Simulation summary

TiAu4 (space group #87); DFT (LDA); D(E) averaged from about 0.2 eV below to about 0.2 eV above EF: 0.721 states/eV per atom
Z phase (NbCrN), (1 0 1)-oriented surface, 11.1 Å slab; DFT (PBEsol); D(E) averaged from about 0.2 eV below to about 0.2 eV above EF: 0.590 states/eV per atom
ordered CdS0.75Te0.25 (space group #12); DFT (r2SCAN); D(E) averaged from about 0.2 eV below to about 0.2 eV above EF: 0.086 states/eV per atom
ordered BaIn2.5Al1.5 (space group #115), under 1.5 GPa pressure; DFT (PBEsol) (remark: doubtful); D(E) averaged from about 0.2 eV below to about 0.2 eV above EF: 0.263 states/eV per atom